KAgSbBr5 [No. 15]
functional: r²SCAN+rVV10
EFG tensor eigenvalue V_zz for K: -1.74 ×10²¹ V/m²
potassium electric field gradient (EFG) asymmetry parameter: 0.69
absolute value of the nuclear quadrupole coupling constant of potassium: 2.54 MHz
highest-frequency K NQR line: 1.37 MHz
EFG tensor eigenvalue V_zz for Ag: 3.42 ×10²¹ V/m²
silver electric field gradient (EFG) asymmetry parameter: 0.83

Sc4RhInGa2 [No. 166]
functional: r2SCAN
EFG tensor eigenvalue V_zz for Ga: 1.14 ×10²¹ V/m²
gallium electric field gradient (EFG) asymmetry parameter: 0.00
absolute value of the nuclear quadrupole coupling constant of gallium: 4.71 MHz
highest-frequency Ga NQR line: 2.36 MHz

Sr3LaMg4 [No. 123]
functional: r2SCAN
EFG tensor eigenvalue V_zz for La: 5.54 ×10²¹ V/m²
lanthanum electric field gradient (EFG) asymmetry parameter: 0.00
absolute value of the nuclear quadrupole coupling constant of lanthanum: 27.6 MHz
highest-frequency La NQR line: 5.92 MHz

BiSc4Te3 [No. 139]
functional: r²SCAN+rVV10
EFG tensor eigenvalue V_zz for Bi: 0.23 ×10²¹ V/m²
bismuth electric field gradient (EFG) asymmetry parameter: 0.00
absolute value of the nuclear quadrupole coupling constant of bismuth: 2.34 MHz
highest-frequency Bi NQR line: 0.391 MHz

Rb2SrTlSb2 [No. 26]
functional: r²SCAN+rVV10
EFG tensor eigenvalue V_zz for Sr: -3.50 ×10²¹ V/m²
strontium electric field gradient (EFG) asymmetry parameter: 0.92
absolute value of the nuclear quadrupole coupling constant of strontium: 25.8 MHz
highest-frequency Sr NQR line: 3.99 MHz
EFG tensor eigenvalue V_zz for Tl: 12.5 ×10²¹ V/m²
thallium electric field gradient (EFG) asymmetry parameter: 0.47

HgRh2S4 [No. 227]
functional: r2SCAN
EFG tensor eigenvalue V_zz for Hg: 0.00 ×10²¹ V/m²
EFG tensor eigenvalue V_zz for Rh: -3.20 ×10²¹ V/m²
rhodium electric field gradient (EFG) asymmetry parameter: 0.00
EFG tensor eigenvalue V_zz for S: 2.49 ×10²¹ V/m²
sulfur electric field gradient (EFG) asymmetry parameter: 0.00
absolute value of the nuclear quadrupole coupling constant of sulfur: 4.17 MHz

Rb2CrTiS4 [Fddd]
functional: r²SCAN+rVV10
EFG tensor eigenvalue V_zz for S: 3.47 ×10²¹ V/m²
sulfur electric field gradient (EFG) asymmetry parameter: 0.02
absolute value of the nuclear quadrupole coupling constant of sulfur: 5.83 MHz
highest-frequency S NQR line: 2.92 MHz

GdCr2Al20 [No. 227]
functional: r2SCAN
EFG tensor eigenvalue V_zz for Gd: 0.00 ×10²¹ V/m²
EFG tensor eigenvalue V_zz for Cr: -1.71 ×10²¹ V/m²
chromium electric field gradient (EFG) asymmetry parameter: 0.00
absolute value of the nuclear quadrupole coupling constant of chromium: 6.21 MHz
highest-frequency Cr NQR line: 3.10 MHz

CaAuGa [No. 62]
functional: r2SCAN
EFG tensor eigenvalue V_zz for Ca: 0.80 ×10²¹ V/m²
calcium electric field gradient (EFG) asymmetry parameter: 0.49
absolute value of the nuclear quadrupole coupling constant of calcium: 0.789 MHz
highest-frequency Ca NQR line: 0.165 MHz
EFG tensor eigenvalue V_zz for Ga: 6.02 ×10²¹ V/m²
gallium electric field gradient (EFG) asymmetry parameter: 0.07

FrYCuS3 [Cmcm]
functional: r²SCAN+rVV10
EFG tensor eigenvalue V_zz for Fr: 18.8 ×10²¹ V/m²
francium electric field gradient (EFG) asymmetry parameter: 0.23
EFG tensor eigenvalue V_zz for Y: 3.53 ×10²¹ V/m²
yttrium electric field gradient (EFG) asymmetry parameter: 0.23
EFG tensor eigenvalue V_zz for Cu: -6.30 ×10²¹ V/m²
copper electric field gradient (EFG) asymmetry parameter: 0.03

LiCdMnCl6 [No. 102]
functional: r²SCAN+U
EFG tensor eigenvalue V_zz for Mn: -2.74 ×10²¹ V/m²
manganese electric field gradient (EFG) asymmetry parameter: 0.21
absolute value of the nuclear quadrupole coupling constant of manganese: 21.9 MHz
highest-frequency Mn NQR line: 6.50 MHz

Ni8P [No. 139]
functional: r2SCAN
EFG tensor eigenvalue V_zz for P: -0.02 ×10²¹ V/m²

CsInSnBr4 [No. 107]
functional: r²SCAN+rVV10
EFG tensor eigenvalue V_zz for Cs: -3.36 ×10²¹ V/m²
cesium electric field gradient (EFG) asymmetry parameter: 0.00
absolute value of the nuclear quadrupole coupling constant of cesium: 0.279 MHz
highest-frequency Cs NQR line: 0.060 MHz
EFG tensor eigenvalue V_zz for In: -13.2 ×10²¹ V/m²
indium electric field gradient (EFG) asymmetry parameter: 0.00

Sr2AuRhO6 [No. 12]
functional: r2SCAN
EFG tensor eigenvalue V_zz for Sr: -8.68 ×10²¹ V/m²
strontium electric field gradient (EFG) asymmetry parameter: 0.49
absolute value of the nuclear quadrupole coupling constant of strontium: 64.0 MHz
highest-frequency Sr NQR line: 10.5 MHz
EFG tensor eigenvalue V_zz for Rh: -2.94 ×10²¹ V/m²

CrFe4Pd15 [P4/mmm]
functional: r2SCAN
EFG tensor eigenvalue V_zz for Cr: -1.26 ×10²¹ V/m²
chromium electric field gradient (EFG) asymmetry parameter: 0.00
absolute value of the nuclear quadrupole coupling constant of chromium: 4.57 MHz
highest-frequency Cr NQR line: 2.29 MHz

Sc5In2Ga2 [No. 64]
functional: r2SCAN
EFG tensor eigenvalue V_zz for In: 14.0 ×10²¹ V/m²
indium electric field gradient (EFG) asymmetry parameter: 0.33
absolute value of the nuclear quadrupole coupling constant of indium: 261 MHz
highest-frequency In NQR line: 43.2 MHz
EFG tensor eigenvalue V_zz for Ga: 2.65 ×10²¹ V/m²
gallium electric field gradient (EFG) asymmetry parameter: 0.84